Calculated properties

MACE-MPA-0+D3(BJ) (machine-learned potential) gives ordered In0.5Ga0.5S [R3m] a volume of the conventional unit cell (hexagonal axes, 12 atoms) of 291.3 Å³ and a volume per atom of 24.27 Å³.
r²SCAN predicts that PtCu6 [R-3m] has a volume of the conventional unit cell (hexagonal axes, Z = 3) of 254.5 Å³.